Simulation summary

SrTi0.75Ge0.25O3/La0.5Y0.5ScO3 on SrTiO3(001) by a dielectric-dependent hybrid+SOC (remark: this method failed a lab check: barrier for electrons) -> conduction band step from SrTi$_{0.75}$Ge$_{0.25}$O$_3$ to La$_{0.5}$Y$_{0.5}$ScO$_3$ 2.629 eV
BaSnO$_3$/SrZr$_{0.25}$Hf$_{0.75}$O$_3$ on BaSnO$_3$(001) by a dielectric-dependent hybrid+SOC (remark: this method failed a lab check: barrier for electrons) -> conduction band step from BaSnO$_3$ to SrZr$_{0.25}$Hf$_{0.75}$O$_3$ 3.225 eV
AlGaAs (Al content 93.75%)/InGaP (In content 68.75%) on GaAs(001) by HSE06+SOC -> conduction band step from Al$_{0.9375}$Ga$_{0.0625}$As to In$_{0.6875}$Ga$_{0.3125}$P -0.194 eV, valence band step from In$_{0.6875}$Ga$_{0.3125}$P to Al$_{0.9375}$Ga$_{0.0625}$As -0.104 eV, theoretical energy gap of Al$_{0.9375}$Ga$_{0.0625}$As 1.968 eV, theoretical energy gap of In$_{0.6875}$Ga$_{0.3125}$P 1.670 eV
InAsP (P content 37.5%)/In$_{0.875}$Ga$_{0.125}$As$_{0.3125}$P$_{0.6875}$ on InP(110) by HSE06+SOC -> conduction band step from InAs$_{0.625}$P$_{0.375}$ to In$_{0.875}$Ga$_{0.125}$As$_{0.3125}$P$_{0.6875}$ 0.100 eV, valence band step from In$_{0.875}$Ga$_{0.125}$As$_{0.3125}$P$_{0.6875}$ to InAs$_{0.625}$P$_{0.375}$ 0.241 eV, theoretical energy gap of InAs$_{0.625}$P$_{0.375}$ 0.726 eV, theoretical energy gap of In$_{0.875}$Ga$_{0.125}$As$_{0.3125}$P$_{0.6875}$ 1.07 eV
InAsSb (Sb content 6.25%)/AlGaSb (Al content 12.5%) on InAs(001) by HSE06+SOC -> conduction band step from InAs$_{0.9375}$Sb$_{0.0625}$ to Al$_{0.125}$Ga$_{0.875}$Sb 0.987 eV, valence band step from Al$_{0.125}$Ga$_{0.875}$Sb to InAs$_{0.9375}$Sb$_{0.0625}$ -0.466 eV, theoretical energy gap of InAs$_{0.9375}$Sb$_{0.0625}$ 0.212 eV, theoretical energy gap of Al$_{0.125}$Ga$_{0.875}$Sb 0.733 eV
In0.125Al0.875P/GaP on GaP(001) by HSE06+SOC -> conduction band step from In$_{0.125}$Al$_{0.875}$P to GaP 0.541 eV, valence band step from GaP to In$_{0.125}$Al$_{0.875}$P -0.416 eV, theoretical energy gap of In$_{0.125}$Al$_{0.875}$P 2.093 eV, theoretical energy gap of GaP 2.218 eV
CdS$_{0.5}$Se$_{0.125}$Te$_{0.375}$/CdSe on Hg$_{0.25}$Zn$_{0.75}$Te(001) by HSE06+SOC -> conduction band step from CdS$_{0.5}$Se$_{0.125}$Te$_{0.375}$ to CdSe -0.222 eV, valence band step from CdSe to CdS$_{0.5}$Se$_{0.125}$Te$_{0.375}$ 0.263 eV, theoretical energy gap of CdS$_{0.5}$Se$_{0.125}$Te$_{0.375}$ 1.288 eV, theoretical energy gap of CdSe 1.328 eV
K$_{0.5}$Na$_{0.5}$NbO$_3$/AgTa$_{0.25}$Nb$_{0.75}$O$_3$ on K$_{0.5}$Na$_{0.5}$NbO$_3$(001) by a dielectric-dependent hybrid+SOC (remark: this method failed a lab check: barrier for electrons) -> conduction band step from K$_{0.5}$Na$_{0.5}$NbO$_3$ to AgTa$_{0.25}$Nb$_{0.75}$O$_3$ 0.0262 eV
GaAs/In0.25Al0.375Ga0.375As on GaAs(001) by HSE06+SOC -> conduction band step from GaAs to In$_{0.25}$Al$_{0.375}$Ga$_{0.375}$As 0.110 eV, valence band step from In$_{0.25}$Al$_{0.375}$Ga$_{0.375}$As to GaAs 0.103 eV, theoretical energy gap of GaAs 1.304 eV, theoretical energy gap of In$_{0.25}$Al$_{0.375}$Ga$_{0.375}$As 1.517 eV
InGaSb (In content 25%)/InGaSb (In content 12.5%) on GaSb(001) by HSE06+SOC -> conduction band step from In$_{0.25}$Ga$_{0.75}$Sb to In$_{0.125}$Ga$_{0.875}$Sb 0.0197 eV, valence band step from In$_{0.125}$Ga$_{0.875}$Sb to In$_{0.25}$Ga$_{0.75}$Sb 0.0335 eV, theoretical energy gap of In$_{0.25}$Ga$_{0.75}$Sb 0.400 eV, theoretical energy gap of In$_{0.125}$Ga$_{0.875}$Sb 0.453 eV
Al0.75Ga0.25Sb/In0.875Ga0.125As on Al0.6875Ga0.3125Sb(001) by HSE06+SOC -> conduction band step from Al$_{0.75}$Ga$_{0.25}$Sb to In$_{0.875}$Ga$_{0.125}$As -1.438 eV, valence band step from In$_{0.875}$Ga$_{0.125}$As to Al$_{0.75}$Ga$_{0.25}$Sb 0.178 eV, theoretical energy gap of Al$_{0.75}$Ga$_{0.25}$Sb 1.411 eV, theoretical energy gap of In$_{0.875}$Ga$_{0.125}$As 0.151 eV
AlGaAs (Al content 12.5%)/Al$_{0.9375}$Ga$_{0.0625}$As$_{0.6875}$P$_{0.3125}$ on GaAs(001) by HSE06+SOC -> conduction band step from Al$_{0.125}$Ga$_{0.875}$As to Al$_{0.9375}$Ga$_{0.0625}$As$_{0.6875}$P$_{0.3125}$ -0.0864 eV, valence band step from Al$_{0.9375}$Ga$_{0.0625}$As$_{0.6875}$P$_{0.3125}$ to Al$_{0.125}$Ga$_{0.875}$As 0.571 eV, theoretical energy gap of Al$_{0.125}$Ga$_{0.875}$As 1.44 eV, theoretical energy gap of Al$_{0.9375}$Ga$_{0.0625}$As$_{0.6875}$P$_{0.3125}$ 1.92 eV